First-principles data

At the r²SCAN with spin–orbit coupling level, electrons in monoclinic PbTaF7 in #11 shows a (S²σ/τ)_max at T = 300 K of 6.9 ×10¹⁰ W/(m K² s), a (S²σ/τ)_max at T = 600 K of 12 ×10¹⁰ W/(m K² s) and a (S²σ/τ)_max at T = 900 K of 14 ×10¹⁰ W/(m K² s).